First-principles data

AgZn2GaSe4 (I-42m, No. 121) by Boltzmann equation in the hybrid HSE06 → share of the lattice thermal conductivity that is tunnelling between modes at 300 K by the Boltzmann equation in HSE06 2.98 %, ratio of the best direction's lattice thermal conductivity to the worst's at 300 K by the Boltzmann equation in HSE06 1.01, lattice thermal conductivity in its worst direction at 300 K by the Boltzmann equation in HSE06 3.61 W/(m K), mean width of the phonons, as a share of their frequency, at 300 K by the Boltzmann equation in HSE06 1.88 %, mean lattice thermal conductivity in HSE06 at 300 K 3.65 W/(m K)
GdSbTe3 (R3m, No. 160) by Boltzmann equation in the hybrid HSE06+D3 → share of the lattice thermal conductivity that is tunnelling between modes at 300 K by the Boltzmann equation in HSE06 2.16 %, mean width of the phonons, as a share of their frequency, at 300 K by the Boltzmann equation in HSE06 1.21 %